Simulation summary

* zinc oxide in No. 136: PBEsol volume of the conventional unit cell 99.26 Å³, number of atoms in the cell 8, volume per atom 12.41 Å³
* PbCu2O2 in No. 15: HSEsol unit-cell volume 294.2 Å³, number of formula units Z 4
* ReNi2Ir3 in P-62m: r²SCAN conventional cell volume (Z = 1) 78.78 Å³
* Ho2TcAl in No. 225: r²SCAN cell volume 339.7 Å³, number of formula units Z 4
* IrGaSi in No. 216: PBE volume of the unit cell 198.4 Å³, number of formula units Z 4
* SnPb4S2Se3 in Imm2: PET-OMat-S (machine-learned potential) unit cell volume 568.7 Å³, number of atoms in the cell 20
* PdNi5Al6 in No. 12: PBEsol unit cell volume 291.8 Å³, number of atoms in the cell 24
* RuNi in No. 164: PBE cell volume V (Z = 2) 50.23 Å³
* SrHg in No. 221: r²SCAN conventional cell volume (Z = 1) 62.50 Å³
* Y4Pd2Zn5 in No. 10: r²SCAN unit-cell volume 231.6 Å³, number of atoms in the cell 11
* SnSi7 in No. 146: r²SCAN unit cell volume (hexagonal axes) 473.1 Å³, number of formula units Z 3
* TiHf2S4Se2 in No. 164: r2SCAN+rVV10 unit-cell volume (Z = 1) 200.7 Å³
* Sr2CdAs2 in Cmc21: HSE06 cell volume (Z = 4) 581.4 Å³, volume per atom 29.07 Å³
* β-ZrSi in Cmcm: HISS unit cell volume (8 atoms) 138.6 Å³, volume per atom 17.32 Å³
* ordered ZnSe0.8Te0.2 in No. 71: PET-OMat-S (machine-learned potential) unit-cell volume 408.9 Å³, number of atoms in the cell 20
* Ag3CuNi2Sn2 in P-4m2: PBE unit cell volume (Z = 1) 130.2 Å³, volume per atom 16.28 Å³
* Pb3Sn2Se5 in No. 139: PET-OMat-S (machine-learned potential) conventional cell volume (Z = 2) 583.6 Å³
* V2Mn2InO10 in C2/m: PBE+U cell volume (Z = 2) 383.7 Å³, volume per atom 12.79 Å³
* MnNiAs in P4/nmm: r²SCAN cell volume V 83.70 Å³, number of formula units Z 2
* Cu2HgSiSe2Te2 in Fmm2: r²SCAN volume of the unit cell 808.8 Å³, number of atoms in the cell 32
* Co5Al in Amm2: HSE06 (remark: doubtful: it relaxed to a cell whose proportions differ from the given one's by over 8%) cell volume V (Z = 2) 147.9 Å³
* Y2PSe in No. 63: PET-MAD-S 1.6 (machine-learned potential) volume of the unit cell 381.4 Å³, number of formula units Z 4
* Hg8Cd7IrTe8Se8 in No. 1: r2SCAN+rVV10 unit cell volume (Z = 1) 995.5 Å³, volume per atom 31.11 Å³
* CuZn3Te4 in No. 215: r²SCAN unit cell volume 220.3 Å³, number of formula units Z 1
* T′-praseodymium cuprate in No. 139: PBE cell volume (Z = 2) 200.8 Å³
* Tl5Hg2Te5 in C2/m: r2SCAN+rVV10 volume of the unit cell 810.2 Å³, number of formula units Z 2, volume per atom 33.76 Å³
* rock-salt cadmium oxide: PBEsol unit-cell volume 104.3 Å³, number of atoms in the cell 8, volume per atom 13.04 Å³
* BaBi2S2O4 in No. 5: LDA unit cell volume (Z = 2) 352.3 Å³
* ThNiAl in No. 189: r²SCAN cell volume 174.0 Å³, number of atoms in the cell 9, volume per atom 19.33 Å³
* In8P7As in Fmm2: PET-OMat-S (machine-learned potential) unit-cell volume (64 atoms) 1717 Å³
* Pb2CdBi2 in No. 139: LDA cell volume V 337.2 Å³, number of atoms in the cell 10
* FeIrNi in No. 44: PBEsol (remark: not the ground state; doubtful) volume of the unit cell 69.06 Å³, number of atoms in the cell 6, volume per atom 11.51 Å³